{"formula": "monoclinic benzene (C₆H₆)", "sg": "P2₁/c", "case": "+3% (001) biaxial strain", "xc": "r2SCAN+D3(BJ)-ATM", "calculated E_g [eV]": 4.5}
{"formula": "Co2Cu2Al", "sg": "R-3m", "case": "(10-11) surface, 8.8 Å film", "xc": "GGA-PBEsol", "calculated E_g [eV]": 0.0}
{"formula": "CaSn2Bi2", "sg": "R-3m", "case": "-2% biaxial strain in the (10-10) plane", "xc": "HSE06", "calculated E_g [eV]": 0.0}
{"formula": "Ca₈(OH)₁₄Te·H₂O", "sg": "Cm", "xc": "HSE06", "calculated E_g [eV]": 3.8}
{"formula": "beta-gallium oxide", "xc": "HSE06", "calculated E_g [eV]": 4.1, "measured": "band gap = 4.9 eV (direct)"}
{"formula": "Ga₂In₆Mg", "sg": "Immm", "xc": "r²SCAN", "calculated E_g [eV]": 0.0}
{"formula": "CaMnP₂Zn", "sg": "P2₁/m", "xc": "HSE06", "calculated E_g [eV]": 1.2}
{"formula": "Ba₂CaNpO₆", "sg": "P2₁/c", "xc": "HSE06", "calculated E_g [eV]": 4.2}